## copper(II) hexafluorotitanate (CuTiF6) [P-31c, #163]
PBEsol results
spin polarization near E_F: -99.47 %
maximum spin magnetic moment on a single atom: 0.770 μ_B